With r2SCAN+rVV10, we obtain for CuGe2Sb2 (space group P3) a unit-cell volume of 1915 Å³, a number of atoms in the cell of 80 and a volume per atom of 23.94 Å³.
Calculations on TiWC2 (space group P4/mmm) with DFT (r2SCAN) yield a unit-cell volume of 40.65 Å³, a number of atoms in the cell of 4 and a volume per atom of 10.16 Å³.
With r2SCANh, we obtain for double perovskite Ba2LuNbO6 a unit-cell volume (Z = 4) of 586.8 Å³ and a volume per atom of 14.67 Å³.
Calculations on γ-VH2 with revPBE yield a unit-cell volume (Z = 4) of 76.26 Å³ and a volume per atom of 6.355 Å³.
Calculations on V2PtC (space group R3m) with r2SCAN-L yield a unit-cell volume (hexagonal axes, 12 atoms) of 142.5 Å³.
With optB86b-vdW, we obtain for Li6Nb5WOF35 (space group P1) a unit-cell volume (Z = 1) of 587.0 Å³ and a volume per atom of 12.23 Å³.
With DFT-PBE, we obtain for Ba3CdV2O9 (space group P-3m1) a unit-cell volume (Z = 1) of 207.5 Å³.
With hybrid DFT (HSE06), we obtain for CsAsN2 (space group Fd-3m) (remark: doubtful: two programs disagree under PBEsol) a unit-cell volume of 530.1 Å³, a number of formula units Z of 8 and a volume per atom of 16.56 Å³.
Calculations on SrCu2Ag3 (space group R3m) with hybrid DFT (HSE06) yield a unit-cell volume (hexagonal axes, Z = 3) of 358.0 Å³.
Calculations on Li2AlGaSe4 (space group P-42m) with hybrid DFT (HSE06) yield a unit-cell volume of 183.9 Å³, a number of formula units Z of 1 and a volume per atom of 22.99 Å³.
Calculations on BaGa4 (space group I4/mmm) with DFT-PBEsol yield a unit-cell volume (10 atoms) of 217.4 Å³.
Calculations on TiPdSn (space group P63/mmc) with optB88-vdW yield a unit-cell volume of 106.5 Å³ and a number of atoms in the cell of 6.